The (010) surface of LiMgCl2Br [P21/m] (9.4 Å film) was studied in WC, where its computed band gap equals 4.83 eV.
Within HSE06, Cl$_{2}$IMnNa [P2$_{1}$/m] is found to have a computed band gap of 4.39 eV.
Within HSE06, K$_{3}$LiNiO$_{4}$ [C2/c] is found to have a computed band gap of 1.48 eV.
Within HSE06+D3, FeLa$_{4}$Sb$_{2}$Se$_{10}$ [Pbcm] (remark: D3 may have made this false) is found to have a computed band gap of 1.73 eV.
FGeO$_{3}$PbRb [P$\bar{6}$m2] was studied in AM05, where its computed band gap equals 3.06 eV.
MAX-phase CGaNb$_{2}$ (under biaxial strain of +1.5% in the (0001) plane, other dimensions fixed) was studied in HISS, where its computed band gap equals 0.00 eV.
Within TM, Au2Ag8InSb [C2/m] is found to have a computed band gap of 0.00 eV.
Si2BAs [P-42c] was studied in HSE06 with spin-orbit coupling, where its computed band gap equals 0.19 eV.
LaSb$_{2}$Sc [R$\bar{3}$m] was studied in HSE06, where its computed band gap equals 0.00 eV.
Within HSE06, GeLa$_{4}$Sb$_{2}$Te [P2/m] is found to have a computed band gap of 0.00 eV.
HfW2O8 [P-3m1] (+1.6% biaxial strain in the (0001) plane) was studied in HSE06+D3, where its computed band gap equals 5.27 eV.
Within evGW0@r²SCAN, B2SbAs [Cm] (+3% uniaxial strain along [100], other dimensions held) is found to have a computed band gap of 1.17 eV.
STi$_{2}$ [P6$_{3}$/mmc] (lattice fixed to that of Hf$_{2}$S) was studied in r²SCAN+SOC, where its computed band gap equals 0.00 eV. Experimentally, unstrained STi2 (Pnnm) has a band gap of 0 eV (metallic, no gap).
Within r2SCAN, Rh5Sb [Cmmm] is found to have a computed band gap of 0.00 eV.
Within HSE06, Cl$_{6}$PdRu [C2/m] is found to have a computed band gap of 1.85 eV.
Within HSE06, F$_{8}$In$_{2}$Sn$_{3}$ [C2/c] is found to have a computed band gap of 3.43 eV.